Calculations on SiC [R3̄m, rhombohedral] with GGA-PBE yield a cell volume (hexagonal axes) of 133.1 Å³ and a number of atoms in the cell of 12.
Calculations on Pd₈Co [I4/mmm, tetragonal] with EAM (force field) yield a cell volume (18 atoms) of 258.8 Å³.
With r2SCAN meta-GGA, we obtain for Lu2CuAu [Fm-3m] a cell volume of 327.5 Å³, a number of atoms in the cell of 16 and a volume per atom of 20.47 Å³.
Calculations on Au₂Zr [I4/mmm, tetragonal] with vdW-DF3-opt2 yield a cell volume (Z = 2) of 111.8 Å³.